Fe73Nb14Ta13 amorphous alloy by DFT (r2SCAN) (remark: a learned potential made the glass; some cells are partly ordered; this method failed its lab check) -> κ_lat at T = 300 K 0.65 W m⁻¹ K⁻¹
SrGeO3 (P2_12_12_1, no. 19) by DFT (r2SCAN) -> ΔEf -2.48 eV atom⁻¹
MgTl2Po2 (Ibam, no. 72) by r²SCAN+rVV10 -> Po-site Vzz -13.8 ×10²¹ V/m², asymmetry parameter of the electric field gradient at Po 1
Sn2GeO4 (P2_1, no. 4) by r²SCAN+rVV10 -> ΔEf -1.62 eV atom⁻¹
BiCo2F9 (C2, no. 5) by r²SCAN+U (remark: without LO-TO splitting) -> highest phonon wavenumber at q = 0 (without LO–TO splitting) 594 cm^-1
HfZrFeSi2 (C2/m, no. 12) by DFT (r2SCAN) -> highest spin moment in any atom-centred sphere 1.76 μ_B
K3La2BiTe6 (C2/m, no. 12) by r²SCAN+rVV10 -> ΔEf -1.40 eV atom⁻¹
C4I2F6Te (C2/c, no. 15) by SG4 (remark: doubtful: it includes the strain energy of another functional's geometry) -> ΔEf -0.68 eV atom⁻¹
SrPd2GeP (I4mm, no. 107) by MACE-MPA-0 (machine-learned potential) -> ΔEf -0.77 eV atom⁻¹
Ba8Rh3Ag (R-3m), neutral Ba vacancy (next to 3 Rh), 24-atom cell, from the pure elements by PET-OMat-S (machine-learned potential) -> formation energy E_f 2.40 eV
C49 ZrSi2(021) on rhombohedral Ba2PCl(0001) by r²SCAN+rVV10 (remark: this method failed a lab check: work of separation) -> work of interfacial separation 0.48 J m⁻²
NbVO4 (P2/c, no. 13) by r²SCAN+U -> Nb-site Vzz 8.15 ×10²¹ V/m², asymmetry parameter of the electric field gradient at Nb 0.16, absolute value of the nuclear quadrupole coupling constant of niobium 63.1 MHz, position of the highest-frequency peak in the niobium NQR spectrum 10.5 MHz, V-site Vzz -7.91 ×10²¹ V/m², asymmetry parameter of the electric field gradient at V 0.10
tetragonal TaAs(001) on cubic ScAs(100) by r²SCAN+rVV10 -> closest atomic contact across the interface 2.51 Å
GeO2 (P3_121, no. 152), migration of the iron interstitial, α-quartz, doubly positive, unpaired electrons: 4 by hybrid DFT (HSE06) -> migration barrier along [0 0 1] 0.10 eV
Sr(BF4)Br (Pmn2_1, no. 31) by DFT (r2SCAN) -> E_above_hull 14 meV/atom, cohesive energy per atom 5.07 eV atom⁻¹, volumetric mass density 3.90 g/cm3
Pd4P (Pm, no. 6) by PBEsol+DMFT at 600 K with a fixed double counting -> percentage of magnetic-ion-derived states at the poorer edge of the DMFT gap Eg, reported as 0 if Eg is zero or set by a wide band 0.00 %
C12H8N2O7S (Cc, no. 9) by r²SCAN+rVV10 -> average volume per atom 10.4 Å³ per atom
Fe4B6O12S (Cm, no. 8) by r²SCAN+U -> m*h,b 13 m₀, hole effective mass at 9° from the a axis 22 m₀, hole effective mass at 9° from the c* axis 37 m₀
aluminate sodalite Sr4Al6WO16 (I-43m, no. 217) by DFT (r2SCAN) -> directionally averaged high-frequency permittivity 2.61
CdS(0001)/NiSi2 interface by DFT (r2SCAN) -> specific interface energy γi 0.89 J m⁻²
Sr2CoFeO6 (Cmmm, no. 65) by DFT (r2SCAN) -> energy span of the magnon dispersion 394 meV
Ca5As4P4 (C2/m, no. 12), at a temperature of 600 K by DFT (r2SCAN) -> lattice thermal conductivity along the a axis within a single 100 nm grain 1.3 W m⁻¹ K⁻¹, intragrain lattice thermal conductivity along b for a grain size of 100 nm 1.2 W m⁻¹ K⁻¹, κL along c in a single 100 nm grain 1.5 W m⁻¹ K⁻¹
V0.5Ga1.5O3 (R-3c), random alloy by r²SCAN+U -> average V–O nearest-neighbor distance 2.02 Å, average Ga–O nearest-neighbor distance 2.00 Å
Ba2NiReO6 (Fm-3m, no. 225) by DFT (r2SCAN) -> magnitude of the Ni spin magnetic moment with spin-orbit coupling 1.70 μ_B, magnitude of the Re spin magnetic moment with spin-orbit coupling 0.46 μ_B, net μ_spin (SOC) 2.95 μB per formula unit
CaPtSi (P2_13, no. 198) by DFT (r2SCAN) -> volumetric mass density 6.85 g/cm3, energy relative to the most stable decomposition products -34 meV/atom, cohesive energy per atom 5.22 eV atom⁻¹, D(EF) 0.18 per eV per atom
MgHfYAg (P4mm, no. 99) by PET-MAD-S 1.6 (machine-learned potential) (remark: without LO-TO splitting) -> highest phonon wavenumber at q = 0 (without LO–TO splitting) 210 cm^-1
Zn2SnS2Se (P3m1) by DFT (r2SCAN) -> directional harmonic mean hole mass ⟨1/mh*⟩⁻¹ 1.011 m₀
TlCu2MoCl8 (P-1, no. 2) by r²SCAN+U+rVV10 -> Mo-site Vzz -9.47 ×10²¹ V/m², asymmetry parameter of the electric field gradient at Mo 0.99, absolute value of the nuclear quadrupole coupling constant of molybdenum 5.04 MHz, position of the highest-frequency peak in the molybdenum NQR spectrum 1.33 MHz
Sr2MgTcO6 (Fm-3m) by DFT (r2SCAN) -> average volume per atom 12.2 Å³ per atom
VNi8B2 (C2/m, no. 12) by DFT (r2SCAN) -> interband ε2 at 3 eV 14, interband ε2 at 5 eV 7.8
Sn2Ge2Sb5 (P-3m1, no. 164) by r²SCAN+rVV10 -> average volume per atom 28.2 Å³ per atom
TiIr2Al (Fm-3m) by DFT-PBEsol -> average volume per atom 14.1 Å³ per atom